Task: estimate the MS1 result for Co4Ag in I4/m (+3% biaxial strain parallel to (001)).
Answer: electronic density of states near the Fermi level (within about 0.2 eV) 0.704 states/eV per atom, spin polarisation in the vicinity of the Fermi level -58.46 % and largest single-site spin moment (m_max) 1.839 μB

Task: estimate the r²SCAN+rVV10 result for C12H10CoKN10 in C2/c.
Answer: shear modulus 8.6 GPa, Young modulus 22.7 GPa, negative ratio of transverse to axial strain 0.32, calculated density 1.64 g cm⁻³, bulk modulus (K) 18.1 GPa and elastic anisotropy (universal index) 1.7

Task: estimate the HSE06, on the structure from r²SCAN+U, of the electrons alone, at long wavelengths result for InGd3O6 in R-3.
Answer: optical birefringence 0.026

Task: estimate the r2SCAN meta-GGA result for CaLaAl in P63/mmc.
Answer: 11 component of the elastic stiffness tensor in Voigt notation 80.6 GPa, 12 component of the elastic stiffness tensor in Voigt notation 31.0 GPa, 13 component of the elastic stiffness tensor in Voigt notation 11.8 GPa, 33 component of the elastic stiffness tensor in Voigt notation 86.6 GPa and 44 component of the elastic stiffness tensor in Voigt notation 28.0 GPa

Q: What does r2SCAN meta-GGA give for La2BaTeO7 in P2_1/c?
A: The 44 component of the elastic stiffness tensor in Voigt notation is 45.6 GPa, the 55 component of the elastic stiffness tensor in Voigt notation is 58.7 GPa, the 66 component of the elastic stiffness tensor in Voigt notation is 66.0 GPa, the 15 component of the elastic stiffness tensor in Voigt notation is -10.6 GPa, the 25 component of the elastic stiffness tensor in Voigt notation is -5.8 GPa and the 35 component of the elastic stiffness tensor in Voigt notation is -11.9 GPa.

Q: What does r2SCAN meta-GGA give for the (01-12) surface of 33R-SiC (top layer Si, then C (out of SiC) and Si, from the bulk band edges)?
A: The surface electron affinity χ is 3.47 eV.
Experimentally, SiC (6H, P63mc) has a surface electron affinity of 3.45 eV.

Task: estimate the Eliashberg theory (on r²SCAN's linear response, with PBEsol's spin-orbit correction) result for Hf3SiC in Cmcm.
Answer: Sommerfeld coefficient γ (r2SCAN, SOC-corrected where applicable) 7.92 mJ/(mol K²), anisotropic Eliashberg Tc (r2SCAN, with any spin-orbit correction) 0.4 K, λ 0.41, isotropic Eliashberg Tc (r2SCAN, SOC-corrected where applicable) 0.4 K, clean-limit London penetration depth (r2SCAN, with any spin-orbit correction) 58 nm and r2SCAN superconducting coherence length in the clean limit, including any spin-orbit correction 1102 nm

Q: What does r2SCAN meta-GGA give for ordered MgTe0.5Se0.5 in P4/mmm?
A: The E_above_hull is 99 meV per atom, the E_coh is 3.22 eV per atom, the calculated density is 4.50 g cm⁻³ and the ΔHf (incl. SOC) is -1.163 eV per atom.